DFT results

At the r²SCAN with spin–orbit coupling level, p-type conduction in SnPdSe3 (C2/m) (remark: The undoped crystal's own electrons and holes change the coefficient by 10 μV/K or more up to 10¹⁹ per cm³ at 900 K, and the second set's often at heavier doping and lower temperature too. Those values hang on the gap, and on giving electrons and holes the same relaxation time. r2SCAN usually makes a gap too narrow) shows a maximum power factor divided by relaxation time at 300 K of 4.5 ×10¹⁰ W/(m K² s) and a maximum power factor divided by relaxation time at 600 K of 9.8 ×10¹⁰ W/(m K² s).

At the HSE06 with spin–orbit coupling level, n-type carriers in Ru3Nb2Ge2 (R3m) shows a maximum power factor divided by relaxation time at 300 K of 7.3 ×10¹⁰ W/(m K² s), a maximum power factor divided by relaxation time at 600 K of 19 ×10¹⁰ W/(m K² s) and a maximum power factor divided by relaxation time at 900 K of 32 ×10¹⁰ W/(m K² s).

At the r²SCAN with spin–orbit coupling level, p-type conduction in Rh2O3(II) (remark: The undoped crystal's own electrons and holes change the coefficient by 10 μV/K or more up to 10¹⁸ per cm³ at 600 K and up to 10¹⁹ at 900 K, and the second set's often at heavier doping and lower temperature too. Those values, of which some even have their sign reversed, hang on the gap, and on giving electrons and holes the same relaxation time. r2SCAN usually makes a gap too narrow. HSE06 gives these bands a gap of 2.53 eV) shows a maximum power factor divided by relaxation time at 300 K of 18 ×10¹⁰ W/(m K² s), a maximum power factor divided by relaxation time at 600 K of 29 ×10¹⁰ W/(m K² s) and a maximum power factor divided by relaxation time at 900 K of 32 ×10¹⁰ W/(m K² s).

According to r²SCAN with spin–orbit coupling, electrons in BiZrO4 (P-1) has a maximum power factor divided by relaxation time at 300 K of 4.5 ×10¹⁰ W/(m K² s), a maximum power factor divided by relaxation time at 600 K of 10 ×10¹⁰ W/(m K² s) and a maximum power factor divided by relaxation time at 900 K of 14 ×10¹⁰ W/(m K² s).

At the HSE06 with spin–orbit coupling level, n-type carriers in Si2BP (I-42d) shows a maximum power factor divided by relaxation time at 300 K of 9.0 ×10¹⁰ W/(m K² s), a maximum power factor divided by relaxation time at 600 K of 24 ×10¹⁰ W/(m K² s) and a maximum power factor divided by relaxation time at 900 K of 42 ×10¹⁰ W/(m K² s).

According to r²SCAN with spin–orbit coupling, p-type conduction in Sn9TiO20 (C2/m) has a maximum power factor divided by relaxation time at 300 K of 4.9 ×10¹⁰ W/(m K² s), a maximum power factor divided by relaxation time at 600 K of 11 ×10¹⁰ W/(m K² s) and a maximum power factor divided by relaxation time at 900 K of 15 ×10¹⁰ W/(m K² s).

At the r²SCAN with spin–orbit coupling level, n-type carriers in rock-salt NaF shows a maximum power factor divided by relaxation time at 300 K of 3.2 ×10¹⁰ W/(m K² s), a maximum power factor divided by relaxation time at 600 K of 8.9 ×10¹⁰ W/(m K² s) and a maximum power factor divided by relaxation time at 900 K of 16 ×10¹⁰ W/(m K² s).

At the r²SCAN with spin–orbit coupling level, holes in Mg3HgS4 (P-43m) shows a maximum power factor divided by relaxation time at 300 K of 30 ×10¹⁰ W/(m K² s), a maximum power factor divided by relaxation time at 600 K of 67 ×10¹⁰ W/(m K² s) and a maximum power factor divided by relaxation time at 900 K of 81 ×10¹⁰ W/(m K² s).

At the HSE06 with spin–orbit coupling level, holes in SrRh2Ga2 (Fddd) shows a maximum power factor divided by relaxation time at 300 K of 47 ×10¹⁰ W/(m K² s), a maximum power factor divided by relaxation time at 600 K of 100 ×10¹⁰ W/(m K² s) and a maximum power factor divided by relaxation time at 900 K of 130 ×10¹⁰ W/(m K² s).

At the r²SCAN with spin–orbit coupling level, n-type carriers in AgCaSb (Pnma) (remark: The undoped crystal's own electrons and holes change the coefficient by 10 μV/K or more up to 10¹⁹ per cm³ at 300 K, up to 10¹⁹ at 600 K and up to 10²⁰ at 900 K, and the second set's often at heavier doping and lower temperature too. Those values, of which some even have their sign reversed, hang on the gap, and on giving electrons and holes the same relaxation time. r2SCAN usually makes a gap too narrow. HSE06 gives these bands a gap of 0.33 eV) shows a maximum power factor per unit relaxation time (PF/τ) for Seebeck magnitudes ≥ 100 μV/K at 600 K of 27 ×10¹⁰ W/(m K² s).

According to HSE06 with spin–orbit coupling, n-type carriers in TcP3 (Pnma) has a maximum power factor per unit relaxation time (PF/τ) for Seebeck magnitudes ≥ 100 μV/K at 300 K of 9.0 ×10¹⁰ W/(m K² s).

According to r²SCAN with spin–orbit coupling, n-type carriers in ScBiO4 (Cmmm) (remark: The undoped crystal's own electrons and holes change the coefficient by 10 μV/K or more up to 10¹⁸ per cm³ at 900 K, and the second set's often at heavier doping and lower temperature too. Those values hang on the gap, and on giving electrons and holes the same relaxation time. r2SCAN usually makes a gap too narrow. HSE06 gives these bands a gap of 1.80 eV) has a maximum power factor divided by relaxation time at 300 K of 2.1 ×10¹⁰ W/(m K² s), a maximum power factor divided by relaxation time at 600 K of 7.8 ×10¹⁰ W/(m K² s) and a maximum power factor divided by relaxation time at 900 K of 17 ×10¹⁰ W/(m K² s).

According to r²SCAN with spin–orbit coupling, p-type conduction in BaSiTe3 (P-1) (remark: The undoped crystal's own electrons and holes change the coefficient by 10 μV/K or more up to 10¹⁸ per cm³ at 900 K, and the second set's often at heavier doping and lower temperature too. Those values hang on the gap, and on giving electrons and holes the same relaxation time. r2SCAN usually makes a gap too narrow. HSE06 gives these bands a gap of 1.43 eV) has a maximum power factor divided by relaxation time at 300 K of 10 ×10¹⁰ W/(m K² s), a maximum power factor divided by relaxation time at 600 K of 21 ×10¹⁰ W/(m K² s) and a maximum power factor divided by relaxation time at 900 K of 26 ×10¹⁰ W/(m K² s).

At the r²SCAN with spin–orbit coupling level, n-type carriers in CsCl-type CaO shows a maximum power factor divided by relaxation time at 300 K of 9.2 ×10¹⁰ W/(m K² s), a maximum power factor divided by relaxation time at 600 K of 27 ×10¹⁰ W/(m K² s) and a maximum power factor divided by relaxation time at 900 K of 48 ×10¹⁰ W/(m K² s).

According to r²SCAN with spin–orbit coupling, electrons in C6H4BaN2O5 (P-1) (remark: The electrons are so heavy that they may hop rather than move in bands, which the calculation assumes) has a maximum power factor divided by relaxation time at 300 K of 5.8 ×10¹⁰ W/(m K² s), a maximum power factor divided by relaxation time at 600 K of 7.2 ×10¹⁰ W/(m K² s) and a maximum power factor divided by relaxation time at 900 K of 6.8 ×10¹⁰ W/(m K² s).

At the r²SCAN with spin–orbit coupling level, holes in HfZrO4 (I41/a) shows a maximum power factor divided by relaxation time at 300 K of 52 ×10¹⁰ W/(m K² s), a maximum power factor divided by relaxation time at 600 K of 86 ×10¹⁰ W/(m K² s) and a maximum power factor divided by relaxation time at 900 K of 100 ×10¹⁰ W/(m K² s).